Calculated properties

Q: What does r2SCAN+rVV10 with HSE06 band edges give for ZnTe(110)/NdN(100) (remark: 4f levels left out)?
A: The VBO (film relative to the substrate) is 0.119 eV and the CBO (film relative to the substrate) is 1.66 eV.

Q: What does r2SCAN+rVV10 with HSE06 band edges give for P21/c La2Si2O7(011) on Pbcn CaNb2O6(110)?
A: The VBO (film relative to the substrate) is 1.38 eV and the CBO (film relative to the substrate) is 3.05 eV.

Task: estimate the r2SCAN+rVV10 with HSE06 band edges result for Bi<sub>2</sub>Se<sub>3</sub>O<sub>10</sub>(110)/YOF(01-12).
Answer: VBO (film relative to the substrate) 0.39 eV

Q: What does r2SCAN+rVV10 with dielectric-dependent hybrid r2SCAN band edges give for CuAlTe<sub>2</sub>(110)/AgInSe<sub>2</sub>(110) (remark: not checked against measurements)?
A: The VBO (film relative to the substrate) is 0.60 eV and the CBO (film relative to the substrate) is 1.79 eV.

Q: What does r2SCAN+rVV10 with HSE06 band edges give for CaO(100)/Y<sub>2</sub>Si<sub>2</sub>O<sub>7</sub>(110), lattice match 2?
A: The VBO (film relative to the substrate) is 1.07 eV and the CBO (film relative to the substrate) is -0.238 eV.

Q: What does r2SCAN+rVV10 with HSE06 band edges give for AgInSe<sub>2</sub>(110)/K<sub>2</sub>S(111), lattice match 2?
A: The VBO (film relative to the substrate) is -0.379 eV and the CBO (film relative to the substrate) is -2.85 eV.

Task: estimate the r2SCAN+rVV10 with HSE06 band edges result for F-43m SiGe(110) on I41/a SrZnF4(001).
Answer: VBO (film relative to the substrate) 5.89 eV and CBO (film relative to the substrate) -0.761 eV

Task: estimate the r2SCAN+rVV10 with HSE06 band edges result for Ba<sub>2</sub>ZrO<sub>4</sub>(001)/Sr<sub>2</sub>TiO<sub>4</sub>(001).
Answer: VBO (film relative to the substrate) -0.176 eV and CBO (film relative to the substrate) 0.900 eV

Task: estimate the r2SCAN+rVV10 with HSE06 band edges result for rhombohedral Al<sub>2</sub>O<sub>3</sub>(01-12)/SiO<sub>2</sub>(001) [P4<sub>1</sub>2<sub>1</sub>2].
Answer: VBO (film relative to the substrate) 0.51 eV and CBO (film relative to the substrate) 1.15 eV

Task: estimate the r2SCAN+rVV10 with HSE06 band edges result for F-43m SiC(111)B on P63/mmc Sc2O2S(0001).
Answer: VBO (film relative to the substrate) 1.83 eV and CBO (film relative to the substrate) 0.81 eV

Q: What does r2SCAN+rVV10 with HSE06 band edges give for GdTaO<sub>4</sub>(001)/YScO<sub>3</sub>(100) (remark: 4f levels left out)?
A: The VBO (film relative to the substrate) is -0.77 eV and the CBO (film relative to the substrate) is -1.47 eV.

Q: What does r2SCAN+rVV10 with HSE06 band edges give for Rb<sub>2</sub>PbCl<sub>6</sub>(100)/Zr<sub>3</sub>GeO<sub>8</sub>(001)?
A: The VBO (film relative to the substrate) is 0.51 eV and the CBO (film relative to the substrate) is -2.93 eV.